{"compound": "Rb2ZnBr4 (rubidium tetrabromozincate)", "space_group": "#14", "method": "HSE06", "optical dielectric constant": 2.79, "optical refractive index": 1.67, "optical anisotropy Δn": 0.016, "R (below E_g)": 0.063, "clamped-ion polarisability [Å³ per formula unit]": 21.2}
{"compound": "NbCl4 (niobium tetrachloride)", "space_group": "#12", "method": "HSE06", "optical dielectric constant": 4.16, "optical refractive index": 2.04, "optical anisotropy Δn": 0.540, "R (below E_g)": 0.117, "clamped-ion polarisability [Å³ per formula unit]": 14.9}
{"compound": "Sr3SbAs", "space_group": "P21/c", "method": "r²SCAN and r²SCAN+rVV10", "optical dielectric constant": 8.11, "ε_0 − ε_∞": 7.43, "optical refractive index": 2.85, "optical anisotropy Δn": 0.019, "R (below E_g)": 0.231, "clamped-ion polarisability [Å³ per formula unit]": 29.5}
{"compound": "SrCa2N2", "space_group": "P-3m1", "method": "r²SCAN", "optical dielectric constant": 5.50, "ε_0 − ε_∞": 18.5, "optical refractive index": 2.35, "optical anisotropy Δn": 0.072, "R (below E_g)": 0.162, "clamped-ion polarisability [Å³ per formula unit]": 13.2}
{"compound": "wurtzite BeO", "space_group": "P63mc", "lab value": "electronic permittivity = 2.95 (wurtzite)", "method": "revPBE+D3", "optical dielectric constant": 3.08}
{"compound": "NaCaVO4", "space_group": "Cmcm", "method": "r²SCAN", "optical dielectric constant": 3.15, "ε_0 − ε_∞": 9.73, "optical refractive index": 1.77, "optical anisotropy Δn": 0.027, "R (below E_g)": 0.078, "clamped-ion polarisability [Å³ per formula unit]": 9.65}
{"compound": "Rb2KCoF6", "space_group": "#12", "method": "HSE06", "optical dielectric constant": 2.14, "optical refractive index": 1.46, "optical anisotropy Δn": 0.009, "R (below E_g)": 0.035, "clamped-ion polarisability [Å³ per formula unit]": 11.3}
{"compound": "Rb3VO(CO3)(O2)2", "space_group": "#8", "method": "r²SCAN", "optical dielectric constant": 2.55, "ε_0 − ε_∞": 3.93, "optical refractive index": 1.60, "optical anisotropy Δn": 0.022, "R (below E_g)": 0.053, "clamped-ion polarisability [Å³ per formula unit]": 17.5}